Calculated properties

Calculations on InAs$_{1-x}$Sb$_x$ (x = 0.125)/In$_{0.125}$Al$_{0.875}$As$_{0.375}$Sb$_{0.625}$, strained to GaSb (001) with HSE06 + SOC yield a CBO (In$_{0.125}$Al$_{0.875}$As$_{0.375}$Sb$_{0.625}$ relative to InAs$_{0.875}$Sb$_{0.125}$) of 1.22 eV, a VBO (InAs$_{0.875}$Sb$_{0.125}$ relative to In$_{0.125}$Al$_{0.875}$As$_{0.375}$Sb$_{0.625}$) of 0.0395 eV, a theoretical E$_g$(InAs$_{0.875}$Sb$_{0.125}$) of 0.135 eV and a theoretical E$_g$(In$_{0.125}$Al$_{0.875}$As$_{0.375}$Sb$_{0.625}$) of 1.39 eV.